{"compound": "monoclinic Zr2V2C3", "space_group": "C2/m, #12", "method": "r2SCAN, harmonic, at constant volume", "harmonic heat capacity at 298 K by r2SCAN [J/(mol K)]": 127.4}